DFT results

1. MgMnVF₆ (space group P4₂nm): r2SCAN+U Curie point 27 K, magnetic transition temperature from mean-field theory (MFT) 43 K, paramagnetic Curie temperature θp -37 K, magnon bandwidth W 7.3 meV, spin-wave stiffness constant D 43 meV Å², magnetic exchange stiffness (Aex) 0.32 pJ/m
2. Sc2MoGa5 (space group I4mm): r²SCAN mean imaginary dielectric constant ε₂ due to interband transitions at wavelengths of 800 to 2500 nm 33